Computed values

Al and Cr on each other's sites in Cr4AlB6 (Cmmm) (charge: 0) was studied in r2SCAN, where its energy cost of swapping two nearby atoms equals 1.79 eV.
Cr and Ni on each other's sites in NiCr2O4 (Ima2) (charge: 0) was studied in r²SCAN+U, where its energy cost of swapping two nearby atoms equals 1.42 eV.
Within r2SCAN, the La–Ta antisite pair in LaTa7O19 (P-6c2) (charge: 0) is found to have an energy cost of swapping two nearby atoms of 2.93 eV.
Within r²SCAN+rVV10, the As–In antisite pair in CuPt-ordered InAs0.5P0.5 (charge: 0) is found to have an energy cost of swapping two nearby atoms of 3.08 eV.
The Fe–Pt antisite pair in gamma′-Fe3PtN (charge: 0) was studied in r2SCAN, where its energy cost of swapping two nearby atoms equals 1.87 eV.
The Mo–Se antisite pair in 2H-MoSe2 (charge: 0) was studied in r²SCAN+rVV10, where its energy cost of swapping two nearby atoms equals 8.02 eV.
The Al–Si antisite pair in CuAl2Si2O7F2 (Pnma) (charge: 0) was studied in r2SCAN, where its energy cost of swapping two nearby atoms equals 1.74 eV.
Within r²SCAN+U, the Fe–Te antisite pair in Fe2O2(TeO3) (P21/c) (charge: 0) is found to have an energy cost of swapping two nearby atoms of 2.72 eV.
Within r²SCAN+U, Ca and Na on each other's sites in Na2CaUF8 (I-4m2) (charge: 0) is found to have an energy cost of swapping two nearby atoms of 0.07 eV.
Within r2SCAN, the O–S antisite pair in La4O4Se2S (Amm2) (charge: 0) (remark: ends as another defect, in which an exchanged atom lies far from the site that it was given) is found to have an energy cost of swapping two nearby atoms of 2.91 eV.
Within r2SCAN, the Nb–Sr antisite pair in cubic perovskite SrNbO3 (Pm-3m) (charge: 0) (remark: ends as another defect, in which an exchanged atom lies far from the site that it was given) is found to have an energy cost of swapping two nearby atoms of 5.12 eV.
Ca and Nb on each other's sites in Ca2Nb2O7 (P21) (charge: 0) was studied in r2SCAN, where its energy cost of swapping two nearby atoms equals 2.37 eV.